{"formula": "Cu5Au", "sg": "C2/m", "xc": "DFT-r2SCAN", "conventional cell volume (Z = 2) [Å³]": 150.7}
{"formula": "Nb4Li5O8", "sg": "No. 216", "xc": "SevenNet-l3i5 (machine-learned potential)", "remark": "doubtful: the cells may differ in a second way, such as a distortion that only some of them made, so their differences needn't come from the stated change", "conventional cell volume [Å³]": 671.1, "number of atoms in the cell": 68}
{"formula": "MnCuNaCl6", "sg": "No. 149", "xc": "r2SCAN+U", "conventional cell volume [Å³]": 208.3, "number of formula units Z": 1}
{"formula": "Y2NPo", "sg": "No. 166", "xc": "r2SCAN+rVV10", "conventional cell volume (hexagonal axes, 12 atoms) [Å³]": 259.9}
{"formula": "ZrHfSrBaO6", "sg": "No. 216", "xc": "DFT-HSE06", "conventional cell volume [Å³]": 574.8, "number of formula units Z": 4}
{"formula": "ThSi2-type yttrium disilicide", "xc": "PET-OMat-S (machine-learned potential)", "conventional cell volume [Å³]": 231.4, "number of formula units Z": 4, "volume per atom [Å³]": 19.28}
{"formula": "SICl", "sg": "No. 1", "xc": "DFT (LDA)", "conventional cell volume [Å³]": 182.7, "number of atoms in the cell": 6}
{"formula": "bismuth-I", "xc": "DFT-PBEsol", "conventional cell volume (hexagonal axes, 6 atoms) [Å³]": 206.5, "volume per atom [Å³]": 34.42}
{"formula": "MnNiZn4Cd2", "sg": "P4/mmm", "xc": "DFT-PBEsol", "conventional cell volume (Z = 1) [Å³]": 116.7}
{"formula": "CoCu", "sg": "P-6m2", "xc": "MEAM (force field)", "conventional cell volume [Å³]": 23.22, "number of atoms in the cell": 2}
{"formula": "Sc2O2(SO4)", "sg": "C2/c", "xc": "r2SCAN+rVV10", "conventional cell volume (36 atoms) [Å³]": 362.9}
{"formula": "SiGe5P8", "sg": "Pm", "xc": "PET-MAD-S 1.6 (machine-learned potential)", "conventional cell volume [Å³]": 320.7, "number of formula units Z": 1}